Calculated properties

formula; space group; theory; remark; result
tetragonal MgTiTa; P4/nmm, tetragonal; DFT-r2SCAN; -; "energy above hull 69 meV/atom; cohesive energy 4.72 eV/atom; states at Fermi level 0.80 per eV per atom; unenhanced Sommerfeld coefficient 5.67 mJ/(mol K²); density 7.29 g/cm³; formation energy with spin-orbit coupling 0.064 eV/atom"
tetragonal Yb5Cu2Cd; I4/mcm, tetragonal; DFT-r2SCAN; -; "energy above hull 0.0 meV/atom; cohesive energy 2.62 eV/atom; states at Fermi level 0.78 per eV per atom; unenhanced Sommerfeld coefficient 14.64 mJ/(mol K²); density 8.87 g/cm³; formation energy with spin-orbit coupling -0.253 eV/atom"
orthorhombic Mn2AlSi; Pmmm, orthorhombic; DFT-r2SCAN; -; "energy above hull 51 meV/atom; cohesive energy 3.97 eV/atom; states at Fermi level 0.38 per eV per atom; unenhanced Sommerfeld coefficient 3.60 mJ/(mol K²); density 5.28 g/cm³"
Zr5Cu4Al; P4/mmm; DFT-r2SCAN; -; "energy above hull 63 meV/atom; cohesive energy 4.95 eV/atom; states at Fermi level 0.60 per eV per atom; unenhanced Sommerfeld coefficient 14.2 mJ/(mol K²); density 6.91 g/cm³"
orthorhombic Ba2CuHfS5; Cmc2_1, orthorhombic; r2SCAN+rVV10; -; "energy above hull 66 meV/atom; cohesive energy 5.16 eV/atom; states at Fermi level 0.36 per eV per atom; unenhanced Sommerfeld coefficient 7.65 mJ/(mol K²); density 5.17 g/cm³; formation energy with spin-orbit coupling -1.755 eV/atom"
tetragonal Hf2NbIr; P4/mmm, tetragonal; DFT-r2SCAN; -; "energy above hull 97 meV/atom; cohesive energy 7.08 eV/atom; states at Fermi level 0.94 per eV per atom; unenhanced Sommerfeld coefficient 8.84 mJ/(mol K²); density 14.39 g/cm³; formation energy with spin-orbit coupling -0.517 eV/atom"
monoclinic Na3Cd2ZrO6; C2/m, monoclinic; DFT-r2SCAN; -; "energy above hull 61 meV/atom; cohesive energy 4.30 eV/atom; states at Fermi level 0.30 per eV per atom; unenhanced Sommerfeld coefficient 8.5 mJ/(mol K²); density 5.22 g/cm³"
monoclinic Mg2Pd4Pt3; C2/m, monoclinic; DFT-r2SCAN; -; "energy above hull 36 meV/atom; cohesive energy 4.55 eV/atom; states at Fermi level 0.82 per eV per atom; unenhanced Sommerfeld coefficient 17.46 mJ/(mol K²); density 12.83 g/cm³; formation energy with spin-orbit coupling -0.448 eV/atom"
YbAu4; I4/m; DFT-r2SCAN; -; "energy above hull 1 meV/atom; cohesive energy 3.70 eV/atom; states at Fermi level 0.95 per eV per atom; unenhanced Sommerfeld coefficient 11.20 mJ/(mol K²); density 16.74 g/cm³; formation energy with spin-orbit coupling -0.564 eV/atom"
orthorhombic ErOsB4; Pbam, orthorhombic; DFT-r2SCAN; 4f levels left out; "energy above hull 0.0 meV/atom; states at Fermi level 0.13 per eV per atom; unenhanced Sommerfeld coefficient 1.92 mJ/(mol K²); density 11.05 g/cm³; formation energy with spin-orbit coupling -0.658 eV/atom"
Pr4Bi3; I-43d; r2SCAN+rVV10; -; "energy above hull 23 meV/atom; states at Fermi level 0.84 per eV per atom; unenhanced Sommerfeld coefficient 13.86 mJ/(mol K²); density 8.61 g/cm³; net moment without 4f moments 2.37 μB per formula unit; formation energy with spin-orbit coupling -1.032 eV/atom"
monoclinic Mg2Ni2Ga3; C2/m, monoclinic; DFT-r2SCAN; -; "energy above hull 0.0 meV/atom; cohesive energy 3.39 eV/atom; states at Fermi level 0.28 per eV per atom; unenhanced Sommerfeld coefficient 4.69 mJ/(mol K²); density 5.85 g/cm³"
tetragonal Sr2Nb2O5N; P4/mmm, tetragonal; DFT-r2SCAN; -; "energy above hull 13 meV/atom; cohesive energy 6.39 eV/atom; states at Fermi level 0.19 per eV per atom; unenhanced Sommerfeld coefficient 4.6 mJ/(mol K²); density 5.74 g/cm³"
orthorhombic W2Cr; Cmcm, orthorhombic; DFT-r2SCAN; -; "energy above hull 144 meV/atom; cohesive energy 6.33 eV/atom; states at Fermi level 0.44 per eV per atom; unenhanced Sommerfeld coefficient 3.12 mJ/(mol K²); density 16.04 g/cm³; formation energy with spin-orbit coupling 0.151 eV/atom"
orthorhombic Ba2Pd3In5; Ibam, orthorhombic; DFT-r2SCAN; -; "energy above hull 32 meV/atom; cohesive energy 3.47 eV/atom; states at Fermi level 0.56 per eV per atom; unenhanced Sommerfeld coefficient 13.2 mJ/(mol K²); density 7.45 g/cm³"
Ca2NbIr3; P63/mmc; DFT-r2SCAN; -; "energy above hull 0.0 meV/atom; cohesive energy 5.91 eV/atom; states at Fermi level 0.54 per eV per atom; unenhanced Sommerfeld coefficient 7.56 mJ/(mol K²); density 11.16 g/cm³; formation energy with spin-orbit coupling -0.575 eV/atom"
orthorhombic Ba8RhAu2Ga; Cmmm, orthorhombic; DFT-r2SCAN; -; "energy above hull 60 meV/atom; cohesive energy 3.01 eV/atom; states at Fermi level 0.82 per eV per atom; unenhanced Sommerfeld coefficient 23.2 mJ/(mol K²); density 4.80 g/cm³; formation energy with spin-orbit coupling -0.392 eV/atom"
trigonal LiGdCu2P2; P-3m1, trigonal; DFT-r2SCAN; -; "energy above hull 0.0 meV/atom; cohesive energy 4.26 eV/atom; states at Fermi level 0.05 per eV per atom; unenhanced Sommerfeld coefficient 0.66 mJ/(mol K²); density 6.46 g/cm³"
YNbNi; Pmmn; DFT-r2SCAN; -; "energy above hull 87 meV/atom; cohesive energy 5.23 eV/atom; states at Fermi level 0.73 per eV per atom; unenhanced Sommerfeld coefficient 5.16 mJ/(mol K²); density 6.86 g/cm³"
Y4GeAs3; Pm-3m; DFT-r2SCAN; -; "energy above hull 60 meV/atom; cohesive energy 5.17 eV/atom; states at Fermi level 0.27 per eV per atom; unenhanced Sommerfeld coefficient 5.12 mJ/(mol K²); density 5.46 g/cm³"
orthorhombic Y3AuO; Cmcm, orthorhombic; DFT-r2SCAN; -; "energy above hull 58 meV/atom; cohesive energy 5.38 eV/atom; states at Fermi level 0.79 per eV per atom; unenhanced Sommerfeld coefficient 9.30 mJ/(mol K²); density 7.50 g/cm³; formation energy with spin-orbit coupling -1.678 eV/atom"
tetragonal Ta8Cr; I4/mmm, tetragonal; DFT-r2SCAN; -; "energy above hull 62 meV/atom; cohesive energy 7.41 eV/atom; states at Fermi level 1.12 per eV per atom; unenhanced Sommerfeld coefficient 23.67 mJ/(mol K²); density 15.85 g/cm³; formation energy with spin-orbit coupling 0.050 eV/atom"
La6YS8; Fm-3m; r2SCAN+rVV10; -; "energy above hull 34 meV/atom; cohesive energy 6.08 eV/atom; states at Fermi level 0.40 per eV per atom; unenhanced Sommerfeld coefficient 14.2 mJ/(mol K²); density 4.93 g/cm³"
monoclinic Cr2V4Se9; C2/c, monoclinic; DFT-r2SCAN; -; "energy above hull 44 meV/atom; cohesive energy 4.14 eV/atom; states at Fermi level 0.31 per eV per atom; unenhanced Sommerfeld coefficient 10.9 mJ/(mol K²); density 5.61 g/cm³"
MnAu6In; P4/mmm; DFT-r2SCAN; -; "energy above hull 39 meV/atom; cohesive energy 3.43 eV/atom; states at Fermi level 0.35 per eV per atom; unenhanced Sommerfeld coefficient 6.64 mJ/(mol K²); density 15.79 g/cm³; formation energy with spin-orbit coupling -0.161 eV/atom"
tetragonal HfRh2Si2; I4/mmm, tetragonal; DFT-r2SCAN; -; "energy above hull 40 meV/atom; cohesive energy 6.29 eV/atom; states at Fermi level 0.34 per eV per atom; unenhanced Sommerfeld coefficient 3.95 mJ/(mol K²); density 9.73 g/cm³; formation energy with spin-orbit coupling -0.966 eV/atom"
rhombohedral Sn2PSe; R-3m, rhombohedral; DFT-r2SCAN; -; "energy above hull 87 meV/atom; cohesive energy 3.28 eV/atom; states at Fermi level 0.45 per eV per atom; unenhanced Sommerfeld coefficient 4.28 mJ/(mol K²); density 6.02 g/cm³; formation energy with spin-orbit coupling -0.158 eV/atom"
monoclinic V3FePt6; P2_1/m, monoclinic; DFT-r2SCAN; -; "energy above hull 55 meV/atom; cohesive energy 5.81 eV/atom; states at Fermi level 0.68 per eV per atom; unenhanced Sommerfeld coefficient 16.0 mJ/(mol K²); density 15.9 g/cm³; formation energy with spin-orbit coupling -0.522 eV/atom"
cubic NaInGe; F-43m, cubic; DFT-r2SCAN; -; "energy above hull 14 meV/atom; cohesive energy 2.66 eV/atom; states at Fermi level 0.011 per eV per atom; unenhanced Sommerfeld coefficient 0.09 mJ/(mol K²); density 4.86 g/cm³"
orthorhombic CaCuZn4; Pmma, orthorhombic; DFT-r2SCAN; -; "energy above hull 71 meV/atom; cohesive energy 2.16 eV/atom; states at Fermi level 0.39 per eV per atom; unenhanced Sommerfeld coefficient 5.52 mJ/(mol K²); density 5.95 g/cm³"
Hf6IrSn; R-3; DFT-r2SCAN; -; "energy above hull 93 meV/atom; cohesive energy 6.43 eV/atom; states at Fermi level 0.57 per eV per atom; unenhanced Sommerfeld coefficient 10.80 mJ/(mol K²); density 13.74 g/cm³; formation energy with spin-orbit coupling -0.369 eV/atom"
Hf2ZrPd4Sb4; Pm; DFT-r2SCAN; -; "energy above hull 97 meV/atom; cohesive energy 4.77 eV/atom; states at Fermi level 0.15 per eV per atom; unenhanced Sommerfeld coefficient 4.0 mJ/(mol K²); density 9.87 g/cm³; formation energy with spin-orbit coupling -0.678 eV/atom"